B2Al2N3As in Pmm2 was studied in SevenNet-l3i5 (machine-learned potential) (remark: doubtful: it relaxed to a cell whose proportions differ from the given one's by over 8%), where its unit cell volume equals 81.69 Å³ and its number of atoms in the cell equals 8.
strontium uranium copper sulfide (Sr2UCu2S5) in C2/m was studied in PBEsol, where its unit cell volume equals 412.9 Å³ and its number of atoms in the cell equals 20.
Within MACE-MPA-0 (machine-learned potential), BiSbO2Se in Cmmm is found to have a unit cell volume of 364.9 Å³ and a number of formula units Z of 4.
Mg2BN2Cl in C2/m was studied in r2SCAN, where its unit cell volume (12 atoms) equals 196.6 Å³ and its volume per atom equals 16.38 Å³.
LiPt2InF8 in I422 was studied in MACE-MPA-0 (machine-learned potential), where its unit cell volume (Z = 2) equals 323.4 Å³ and its volume per atom equals 13.48 Å³.
KSrSb in P63/mmc was studied in r2SCAN+rVV10, where its unit cell volume (Z = 2) equals 207.7 Å³ and its volume per atom equals 34.61 Å³.
Co4Pd3 in Immm was studied in MEAM (force field) (remark: doubtful: it relaxed to a cell whose proportions differ from the given one's by over 8%), where its unit cell volume equals 178.7 Å³ and its number of formula units Z equals 2.
zirconium nickel silicide (ZrNi2Si2) in I4/mmm was studied in LDA, where its unit cell volume equals 131.7 Å³, its number of atoms in the cell equals 10 and its volume per atom equals 13.17 Å³.
Zr2Co2Li intermetallic in Immm was studied in PET-OMat-S (machine-learned potential), where its unit cell volume equals 157.1 Å³, its number of formula units Z equals 2 and its volume per atom equals 15.71 Å³.
CdSnSbCl in Amm2 was studied in PET-OMAD-S (machine-learned potential), where its unit cell volume equals 203.5 Å³, its number of atoms in the cell equals 8 and its volume per atom equals 25.44 Å³.
Within MACE-MPA-0 (machine-learned potential), hexagonal close-packed barium is found to have a unit cell volume (2 atoms) of 126.4 Å³.
Nb5MoC3P3 in P3m1 was studied in PET-MAD-S 1.6 (machine-learned potential), where its unit cell volume (12 atoms) equals 161.2 Å³.